Calculated properties

[r2SCAN+U fit to orders] Ac4NiMn3O12 (space group R-3): magnon bandwidth from energy mapping = 322 meV, Weiss constant from a fit to ordered spin states = 839 K, mean-field Curie temperature from energy mapping = 865 K, spin-wave stiffness D from energy mapping = 119 meV Å²